CrO3 (Ama2) was studied in r²SCAN, where its net magnetic moment per formula unit equals 0.00 μB.
Within r²SCAN+rVV10, In2PtTe5 (R3m) is found to have a net magnetic moment per formula unit of 0.00 μB.
Sn4RhLa2 (Amm2) was studied in r²SCAN, where its net magnetic moment per formula unit equals 0.00 μB.
Within r²SCAN, MnMoN (F222) (remark: doubtful; another spin order may be lower) is found to have a net magnetic moment per formula unit of 2.21 μB.
CoGe2Se6 (C2/m) was studied in r²SCAN+rVV10, where its net magnetic moment per formula unit equals 0.00 μB.
Within LDA, Mn2ScInO6 (P-3m1) (remark: another spin order may be lower) is found to have a net magnetic moment per formula unit of 7.61 μB.
Within r²SCAN+U, cubic NiRbF3 (Pm-3m) is found to have a net magnetic moment per formula unit of 0.00 μB.
NbSe2I2 (P-1) was studied in r²SCAN+rVV10, where its net magnetic moment per formula unit equals 0.00 μB.
AuPtTh (P-6m2) was studied in r²SCAN, where its net magnetic moment per formula unit equals 0.00 μB.
InPt2Gd (P63/mmc) was studied in r²SCAN, where its net magnetic moment per formula unit equals 7.22 μB.
Within r²SCAN, CrTaTiB6 (P-6m2) is found to have a net magnetic moment per formula unit of 2.22 μB.
Ag7Mo (I4/mmm) was studied in r²SCAN (remark: not the ground state), where its net magnetic moment per formula unit equals 0.00 μB.